Q: What does HSE06 give for Zn₃Al₂₄O₄₀ in Cm, No. 8?
A: The theoretical gap of one spin is 5.88 eV.

Q: What does HSE06 give for LiNi₂Br₆ in C2/m, No. 12?
A: The theoretical gap of one spin is 3.25 eV.

Task: estimate the HSE06 result for Ca2NiO3Br in P4/nmm.
Answer: theoretical gap of one spin 2.10 eV

Q: What does HSE06 give for ZnNiAu₂O₆ in C2/c, No. 15?
A: The theoretical gap of one spin is 3.15 eV.

Q: What does HSE06 give for AgV₆O₁₅ in P-1, No. 2?
A: The theoretical gap of one spin is 2.91 eV.

Q: What does HSE06 give for Na8VP4 in Fd-3m?
A: The theoretical gap of one spin is 2.25 eV.

Q: What does HSE06 give for SrAg₂NiCl₈ in P2/m, No. 10?
A: The theoretical gap of one spin is 3.63 eV.

Task: estimate the HSE06 result for SrHg₄F₁₂ in Im-3, No. 204.
Answer: theoretical gap of one spin 3.50 eV

Task: estimate the HSE06 result for K2Pu2Br7 in Cmmm.
Answer: theoretical gap of one spin 4.88 eV

Q: What does HSE06 give for Cs₃Eu₄Cl₁₂ in Im-3, No. 204?
A: The theoretical gap of one spin is 6.86 eV.

Task: estimate the HSE06 result for NaAg₂NiF₆ in P2₁/c, No. 14.
Answer: theoretical gap of one spin 4.78 eV

Task: estimate the HSE06 result for Li₂CuNpSe₄ in P2/m, No. 10.
Answer: theoretical gap of one spin 2.54 eV

Q: What does HSE06 give for Na2MnScSe4 in P2/m?
A: The theoretical gap of one spin is 2.43 eV.

Task: estimate the HSE06 result for RbCu₂CrS₄ in Ama2, No. 40.
Answer: theoretical gap of one spin 2.85 eV

Task: estimate the HSE06 result for K₂CrVN₄ in I-4, No. 82.
Answer: theoretical gap of one spin 2.61 eV

Q: What does HSE06 give for Cs₂Cu₃AcF₁₂ in R-3m, No. 166?
A: The theoretical gap of one spin is 7.49 eV.

Task: estimate the HSE06 result for Cu₆MgOF₁₁ in P1, No. 1.
Answer: theoretical gap of one spin 5.08 eV

Task: estimate the HSE06 result for Sr₇Ru₆O₂₁ in R3, No. 146.
Answer: theoretical gap of one spin 1.77 eV

Task: estimate the HSE06 result for Mn₂FeO₅ in Cmcm, No. 63.
Answer: theoretical gap of one spin 4.61 eV

Task: estimate the HSE06 result for LuNi₇O₁₂ in Im-3, No. 204.
Answer: theoretical gap of one spin 3.04 eV

Q: What does HSE06 give for CeCu₆O₈I in Fm-3m, No. 225?
A: The theoretical gap of one spin is 2.67 eV.

Q: What does HSE06 give for perovskite europium manganite?
A: The theoretical gap of one spin is 5.19 eV.

Task: estimate the HSE06 result for Ac5Zr2O12 in C2/m.
Answer: theoretical gap of one spin 5.53 eV